Simulation summary

crystal  symmetry  theory  result
RuLaRbCsO$_6$  F$\bar{4}$3m, No. 216  GGA-PBEsol  cell volume 625.2 Å³; number of formula units Z 4
Tl$_2$Ba$_2$O$_5$  Ima2, No. 46  GGA-PBEsol  cell volume (Z = 4) 646.2 Å³
W$_3$Ni$_4$FeO$_{16}$  C2, No. 5  PBE+U  cell volume (48 atoms) 525.6 Å³
cubic Li$_3$Sb  -  GGA-PBEsol  cell volume 272.6 Å³; number of atoms in the cell 16
Cr  I-43m  PET-OMat-S (machine-learned potential)  cell volume 687.0 Å³; number of atoms in the cell 58
GaFe$_2$YGe  I4mm, No. 107  revTPSS  cell volume 158.2 Å³; number of formula units Z 2
NbTi$_2$N$_3$  I4/mmm, No. 139  PET-MAD-S 1.6 (machine-learned potential)  cell volume 119.7 Å³; number of atoms in the cell 12; volume per atom 9.977 Å³
beta-FeSO$_4$  -  r²SCAN  cell volume (24 atoms) 283.4 Å³
C18H10Br2O2S2  P21/c  rVV10  cell volume 781.7 Å³; number of atoms in the cell 68; volume per atom 11.50 Å³
C$_{36}$H$_{20}$Fe$_4$O$_{12}$P$_2$S$_2$  P$\bar{1}$, No. 2  r²SCAN+rVV10  cell volume 934.8 Å³; number of formula units Z 1
PtYSb  F$\bar{4}$3m, No. 216  GGA-PBEsol  cell volume (Z = 4) 278.5 Å³; volume per atom 23.21 Å³
AuTlRb$_2$H$_6$  Fm$\bar{3}$m, No. 225  GGA-PBEsol  cell volume (Z = 4) 598.8 Å³